DFT results

Within PBEsol+DMFT, In2CoNiSb2 [R3m] is found to have an electronic specific heat coefficient of 5.886 mJ/(mol K²). Mn3Co5 [Pmm2] (+4.5% biaxial strain in the (001) plane) was studied in PBEsol+DMFT, where its electronic specific heat coefficient equals 62.320 mJ/(mol K²). Within PBEsol+DMFT, a (001) film of FeAs (about 9 Å thick) (remark: not the ground state) is found to have an electronic specific heat coefficient of 24.80 mJ/(mol K²). Within PBEsol+DMFT, ZrNbAlGa3 [R3m] is found to have an electronic specific heat coefficient of 4.362 mJ/(mol K²). Within PBEsol+DMFT, ZrV4W [F-43m] (pressurized to 3 GPa) is found to have an electronic specific heat coefficient of 30.066 mJ/(mol K²). nickel (Ni) (+1.5% [111] uniaxial strain, lateral dimensions fixed) was studied in PBEsol+DMFT, where its electronic specific heat coefficient equals 24.12 mJ/(mol K²). Experimentally, unstrained Ni (Fm-3m) has a Sommerfeld coefficient of 7.02 mJ/(mol K²) (low-temperature specific heat). Within PBEsol+DMFT, VZrCN [P4/nmm] (lattice fixed to that of VTiCN) is found to have an electronic specific heat coefficient of 5.052 mJ/(mol K²). ZrTiZnGa [I-4m2] was studied in PBEsol+DMFT, where its electronic specific heat coefficient equals 9.456 mJ/(mol K²). vanadium ditelluride (VTe2) [P63mc] ((0001) in-plane biaxial strain of +1.5%) was studied in PBEsol+DMFT, where its electronic specific heat coefficient equals 16.497 mJ/(mol K²). Within PBEsol+DMFT, Mg3Rh2PtIn3 [P-62m] is found to have an electronic specific heat coefficient of 9.477 mJ/(mol K²). Pb2CuS3 [Immm] was studied in PBEsol+DMFT, where its electronic specific heat coefficient equals 2.784 mJ/(mol K²). VTiCN [R3m] (pressurized to 2.5 GPa) was studied in PBEsol+DMFT, where its electronic specific heat coefficient equals 4.836 mJ/(mol K²). Within PBEsol+DMFT, Sr2Ru4CuSb3 [P-4m2] is found to have an electronic specific heat coefficient of 23.39 mJ/(mol K²). Ir3RhAl4 [P2/m] was studied in PBEsol+DMFT, where its electronic specific heat coefficient equals 9.384 mJ/(mol K²). Hf2MnIn [P4/mmm] was studied in PBEsol+DMFT, where its electronic specific heat coefficient equals 4.836 mJ/(mol K²). Within PBEsol+DMFT, VSn4S10 [P-3m1] is found to have an electronic specific heat coefficient of 59.41 mJ/(mol K²). Within PBEsol+DMFT, the (010) surface of CrIr5 [Cmmm] (17.0 Å thick film) is found to have an electronic specific heat coefficient of 21.870 mJ/(mol K²). Ta2Fe3Co [P63/mmc] was studied in PBEsol+DMFT, where its electronic specific heat coefficient equals 31.974 mJ/(mol K²). Within PBEsol+DMFT, PtCo4Ni3 [Pmm2] ((010) in-plane biaxial strain of +1%) is found to have an electronic specific heat coefficient of 154.40 mJ/(mol K²). YZrNi4Al2 [P-6m2] was studied in PBEsol+DMFT, where its electronic specific heat coefficient equals 14.896 mJ/(mol K²). NiPtBi2 [P-3m1] was studied in PBEsol+DMFT, where its electronic specific heat coefficient equals 6.212 mJ/(mol K²). Within PBEsol+DMFT, Ti2SiN [P63/mmc] is found to have an electronic specific heat coefficient of 3.816 mJ/(mol K²). Within PBEsol+DMFT, Ni4CoAl5 [P4/mmm] is found to have an electronic specific heat coefficient of 10.76 mJ/(mol K²). C18H12CuS12 [P-1] ((010) in-plane biaxial strain of -0.75%) was studied in PBEsol+DMFT, where its electronic specific heat coefficient equals 21.67 mJ/(mol K²). Within PBEsol+DMFT, TaPd [P4/nmm] is found to have an electronic specific heat coefficient of 2.300 mJ/(mol K²). Ru3Co [Immm] was studied in PBEsol+DMFT, where its electronic specific heat coefficient equals 52.64 mJ/(mol K²). NiO2F [C2221] was studied in PBEsol+DMFT, where its electronic specific heat coefficient equals 29.936 mJ/(mol K²). Within PBEsol+DMFT, Co2OS [Pmmn] is found to have an electronic specific heat coefficient of 8.996 mJ/(mol K²). Y2Co5P2 [P4/mmm] was studied in PBEsol+DMFT, where its electronic specific heat coefficient equals 26.433 mJ/(mol K²). HfZrVS6 [R3] was studied in PBEsol+DMFT, where its electronic specific heat coefficient equals 53.154 mJ/(mol K²). MnOsAl [P4/nmm] (uniaxial [100] strain of +1%) was studied in PBEsol+DMFT, where its electronic specific heat coefficient equals 11.079 mJ/(mol K²). The (100) surface of PdCo2Ge2 [P4/mbm] (6.8 Å thick film) was studied in PBEsol+DMFT, where its electronic specific heat coefficient equals 37.815 mJ/(mol K²).